First-principles data

Task: estimate the r2SCAN result for CaY₂RhO₆ (#14).
Answer: shear modulus μ 60.8 GPa, E-modulus 161 GPa, negative ratio of transverse to axial strain 0.32, calculated density 5.52 g/cm3 and bulk modulus (K) 148 GPa

Q: What does r2SCAN give for ThRh₂Ge₂ (#139)?
A: The dNN(Rh–Ge) is 2.47 Å and the dNN(Th–Ge) is 3.21 Å.

Q: What does r2SCAN give for RhAg₄Zn₅ (#123)?
A: The theoretical bandgap is 0.00 eV.

Q: What does r2SCAN give for Ni₂₁SnB₂₀ (#221)?
A: The Im ε_inter at ħω = 3 eV is 8.8 and the Im ε_inter at ħω = 5 eV is 8.1.

Q: What does HSE06 + SOC give for p-type conduction in K₅CuSb₂ (#166)?
A: The maximum power factor per unit relaxation time (PF/τ) for Seebeck magnitudes ≥ 100 μV/K at 300 K is 3.4 ×10¹⁰ W/(m K² s).

Task: estimate the r2SCAN result for ZnBeSe₂ (#33).
Answer: Be quadrupolar coupling constant CQ (absolute value) 0.030 MHz and highest pure quadrupole resonance frequency of beryllium 0.015 MHz

Task: estimate the r2SCAN+rVV10 result for Ba4HfS6 (R-3c).
Answer: stiffness coefficient c11 81.3 GPa, stiffness coefficient c12 31.9 GPa, stiffness coefficient c13 29.1 GPa, stiffness coefficient c33 113 GPa, stiffness coefficient c44 33.0 GPa and stiffness coefficient c14 0.4 GPa

Task: estimate the rev-vdW-DF2 result for CdI2-type ZrTe₂ (-1.6% uniaxial strain parallel to [11̄00]).
Answer: volume per atom 29.6 Å³/atom

Task: estimate the r2SCAN result for Ni₃Zn₂Si (#65).
Answer: ε1 at 633 nm -4.2 and imaginary part of the dielectric function at 633 nm 10

Task: estimate the PBEsol result for Ni₆In₂SnSb (#25).
Answer: ΔHf -0.17 eV atom⁻¹

Q: What does BEEF-vdW give for Ag₂HgSnS₃Se (#8)?
A: The min. optical phonon freq. at Γ (imag. as negative) is 19.74 cm⁻¹.

Task: estimate the r2SCAN+rVV10 with HSE06 band edges result for vanadium replacing Sb in kermesite (Sb₂OS₂) (2i, frac. coords. 0.04 0.67 0.13, growth conditions minimizing the defect's E_form) (remark: further charges may be stable).
Answer: formation energy E_f of the defect with charge 0 for a Fermi level at the top of the valence band 2.13 eV

Q: What does B3LYP give for Sc₃AlN₄ (#12) ((001)-plane biaxial strain: +0.75%)?
A: The theoretical bandgap is 1.78 eV.

Task: estimate the r2SCAN result for Li₂Zr₂CoIrSn₂ (#115).
Answer: valence-band separation Ev1 − Ev2 0.02 eV

Q: What does r2SCAN+U shifted to the HSE06 gap give for CaInMo₂O₈ (#82)?
A: The ordinary-ray index of refraction at a wavelength of 589 nm is 1.98 and the refractive index n in the crystallographic c direction at λ = 589 nm is 2.71.

Q: What does r2SCAN give for MoZn₁₂ (#204)?
A: The volume per atom is 15.2 Å³/atom.